Calculated properties

At the r2SCAN+rVV10 level, amorphous Hf49Ta23Mg17Al11 oxide (remark: a learned potential made the glass; this method failed its lab check; its conductivities tend to be low) shows a harmonic (Allen-Feldman) thermal conductivity at 100 K of 0.375 W m⁻¹ K⁻¹, a harmonic (Allen-Feldman) thermal conductivity at 150 K of 0.528 W m⁻¹ K⁻¹, a harmonic (Allen-Feldman) thermal conductivity at 200 K of 0.647 W m⁻¹ K⁻¹, a harmonic (Allen-Feldman) thermal conductivity at 250 K of 0.735 W m⁻¹ K⁻¹, a harmonic (Allen-Feldman) thermal conductivity at 400 K of 0.881 W m⁻¹ K⁻¹ and a harmonic (Allen-Feldman) thermal conductivity at 500 K of 0.927 W m⁻¹ K⁻¹.
At the r²SCAN level, ScZrN (P-6m2) shows a plasma energy of 2.17 eV, a Fermi velocity v_F (rms) of 3.10 ×10⁵ m/s, a ρλ of 35.3 ×10⁻¹⁶ Ω m², a min. plasma freq. of 1.36 eV, a maximum plasma frequency of 2.48 eV and a ρ × λ (best axis) of 29.6 ×10⁻¹⁶ Ω m².